formula & symmetry & functional & remark & electro-optic tensor element r$_{51}$ [pm/V] & electro-optic tensor element r$_{42}$ [pm/V] & electro-optic tensor element r$_{11}$ [pm/V] & electro-optic tensor element r$_{23}$ [pm/V] & electro-optic tensor element r$_{13}$ [pm/V] & electro-optic tensor element r$_{62}$ [pm/V] \\
\hline
monoclinic CuBSeS & Cc & r²SCAN & signs depend on the cell's orientation & 0.77 & -0.73 & -0.46 & -0.30 & 0.30 & 0.17 \\